Sr2Zn2O2TeSe (space group P3m1) | DFT (r2SCAN) | strongest Raman line 89 cm-1 | strongest Raman line percent of area 16 | strongest Raman line efficiency 71 ×10⁻⁹ per cm per sr | total Raman efficiency 430 ×10⁻⁹ per cm per sr | mean electronic permittivity 5.16
MgFe2O5 (space group Cmcm) | hybrid DFT (HSE06) | electronic permittivity 7.31 | refractive index 2.70 | birefringence 0.573 | reflectance below the gap 0.212 | electronic polarisability 14.3 Å³ per formula unit
Ti2Fe3Al (space group P4/mmm), +3% [001] uniaxial strain | DFT (PBEsol) | volume 12.4 Å³/atom
Ca6Pd5 (space group Immm) | DFT (r2SCAN) | interband ε2 (0.5 eV) 63 | interband ε2 (0.75 eV) 68 | interband ε2 (1 eV) 36 | interband ε2 (1.25 eV) 31 | interband ε2 (1.5 eV) 19 | interband ε2 (2 eV) 8.0
Ba4HfTi3O12 (space group I4mm) | DFT (r2SCAN) (remark: has imaginary modes) | electronic permittivity 5.25 | refractive index 2.29 | birefringence 0.081 | reflectance below the gap 0.154 | electronic polarisability 37.2 Å³ per formula unit | highest polar longitudinal frequency 773 cm-1
CaSmAlO4 (space group I4mm) | hybrid DFT (HSE06) (remark: 4f levels left out) | calculated least direct gap 5.43 eV | calculated band gap with spin-orbit coupling 4.89 eV
Am5V2O12 (space group C2/m) | r²SCAN+U | mean Bader charge (Am) 2.17 e | mean Bader charge (V) 2.16 e | mean Bader charge (O) -1.26 e
Co4GaAl3 (space group Im-3m) | DFT (r2SCAN) | mean energy of a set of vacancies 1.35 eV
LuLi5F8 (space group I-4m2) | DFT (PBEsol) (remark: doubtful: two programs disagree under PBEsol) | hole mass (harmonic mean over directions) 5.601 m_e
Ba2ZnB6O12 (space group P-1), hole carriers | HSE06 with spin–orbit coupling | highest power factor over relaxation time (300 K) 8.0 ×10¹⁰ W/(m K² s) | highest power factor over relaxation time (600 K) 8.8 ×10¹⁰ W/(m K² s) | highest power factor over relaxation time (900 K) 8.1 ×10¹⁰ W/(m K² s)
β-MnO2 (110) surface | DFT (r2SCAN) | surface ionization energy 7.38 eV
Pm-3m ScPt3 (100) on Cmc2_1 Bi2GeO5 (100), lattice match 2 | r²SCAN+rVV10 with HSE06 band edges (remark: this method failed a lab check: a barrier's change between two metals on one substrate) | electron barrier 0.948 eV | hole barrier 2.58 eV